TaOs2Be in Fm-3m by DFT (PBE) → volume 14.1 Å³/atom
cadmium arsenide CdAs₂ in I4₁22, #98 by DD-RSH-CAM with spin-orbit coupling → calculated excess of the least direct gap over the band gap by DD-RSH-CAM 0.51 eV
CuB2PS2 in I-4m2 by r2SCANh → calculated band gap 1.12 eV
NaCd4As3 in R-3m by r2SCAN meta-GGA → energy of formation -0.31 eV/atom
RhBi2 in P21/c by r2SCAN meta-GGA → share of sunlight that a flat surface absorbs 42 %, plasmonic quality −ε1/ε2 at 250 nm 0.73, reflectance at 250 nm 57 %, transmittance of daylight through a film 10 nm thick 14 %, contrast of the reflectance between polarisations at 250 nm 4 points
Li₂S₄SiSn in I4̄2m, #121 by r2SCAN+rVV10 → density 3.06 g/cm³, energy above competing phases 25 meV/atom, cohesive energy 3.99 eV/atom
TiAgGa2 in P-6m2 by r2SCAN meta-GGA → bulk modulus 109 GPa
KLiTe in F-43m by r2SCAN+rVV10 → calculated least direct gap 3.34 eV